First-principles data

At the EAM (force field) level, Al2Cu (space group Immm) (remark: doubtful: it relaxed to a cell whose proportions differ from the given one's by over 8%) shows a cell volume of 82.32 Å³ and a number of formula units Z of 2.
At the r2SCAN+rVV10 level, Ba$_6$SbI$_3$Br$_2$ (space group C2/m) shows a cell volume of 960.5 Å³ and a number of atoms in the cell of 24.